Simulation summary

## Ti7Ni (space group I4/mmm)
r²SCAN results
unit-cell volume: 257.3 Å³
number of atoms in the cell: 16

## scandium orthoniobate (space group P-4m2, no. 115)
revPBE results
unit-cell volume (6 atoms): 66.43 Å³

## Ti2SiAsTe2 (space group P-4m2, no. 115)
LDA results
unit-cell volume: 117.8 Å³
number of formula units Z: 1

## SnHfO4 (space group Pmma, no. 51)
HSE06 results
unit-cell volume: 295.4 Å³
number of formula units Z: 4